DFT results

Cd$_{2}$HgSSe$_{2}$ (space group No. 164) by AM05 -> cell volume 131.0 Å³, number of atoms in the cell 6, volume per atom 21.83 Å³
Mg5Sc3 (space group I4/mmm) by SOGGA11 -> cell volume (Z = 2) 394.0 Å³
Y$_{2}$AsSb (space group No. 187) by r²SCAN -> cell volume 442.6 Å³, number of formula units Z 4, volume per atom 27.66 Å³
Fe$_{5}$Ni$_{6}$Ga (space group No. 12) by r²SCAN -> cell volume 271.9 Å³, number of atoms in the cell 24
PdTi$_{2}$AsTe$_{2}$ (space group No. 166) by r²SCAN -> cell volume (hexagonal axes) 366.7 Å³, number of atoms in the cell 18, volume per atom 20.37 Å³
Sm$_{3}$CoGa$_{2}$ (space group No. 62) by r²SCAN -> cell volume (Z = 4) 574.8 Å³, volume per atom 23.95 Å³
GeSbS (space group No. 52) by HSE06+D3 -> cell volume 644.9 Å³, number of atoms in the cell 24, volume per atom 26.87 Å³
pyrochlore Pr$_{2}$Ir$_{2}$O$_{7}$ by r²SCAN -> cell volume 1140 Å³, number of atoms in the cell 88
ThRu$_{2}$P$_{2}$ (space group No. 62) by HSE06+D3 -> cell volume 311.0 Å³, number of formula units Z 4
CsCl-type CoAl by GGA-PBE -> cell volume 23.33 Å³, number of formula units Z 1, volume per atom 11.67 Å³
Cu (space group No. 225) by GFN1-xTB (tight binding) -> cell volume (4 atoms) 55.92 Å³
ScMnCoP$_{2}$ (space group No. 119) by r²SCAN -> cell volume 127.9 Å³, number of atoms in the cell 10
Mn$_{2}$CoGa (space group No. 216) by OFR2 (remark: doubtful: the run may have ended in a false, metastable or unconverged electronic or spin state) -> cell volume 198.2 Å³, number of atoms in the cell 16
Mn$_{2}$GaSi (space group No. 123) by optPBE-vdW -> cell volume (4 atoms) 50.35 Å³
AgZn$_{4}$ (space group No. 12) by PET-MAD-S 1.6 (machine-learned potential) -> cell volume 148.3 Å³, number of atoms in the cell 10, volume per atom 14.83 Å³
LaFeO$_{3}$ (space group No. 127) by MACE-MPA-0 (machine-learned potential) -> cell volume (Z = 2) 124.9 Å³
ZnRh3 (space group I4/mmm) by GGA-PBEsol -> cell volume (Z = 2) 107.1 Å³, volume per atom 13.39 Å³
MgCdHgS$_{3}$ (space group No. 8) by LDA -> cell volume (Z = 2) 285.8 Å³, volume per atom 23.81 Å³
TaNbW$_{2}$S$_{8}$ (space group No. 25) by PBE+D3(BJ) -> cell volume 216.4 Å³, number of formula units Z 1
HfRuFeSi (space group No. 44) by TM -> cell volume (Z = 2) 108.1 Å³
ZrTiSi$_{3}$ (space group No. 65) by HSE -> cell volume 338.9 Å³, number of atoms in the cell 20, volume per atom 16.95 Å³
C$_{10}$H$_{18}$O$_{4}$Pb (space group No. 2) by r²SCAN+rVV10 -> cell volume 578.2 Å³, number of atoms in the cell 66, volume per atom 8.760 Å³
MgSiN$_{2}$ (space group No. 160) by PBE+D3 -> cell volume (hexagonal axes, 12 atoms) 131.1 Å³
Li$_{4}$YNp$_{3}$S$_{8}$ (space group No. 166) by r²SCAN -> cell volume (hexagonal axes, Z = 3) 1027 Å³, volume per atom 21.40 Å³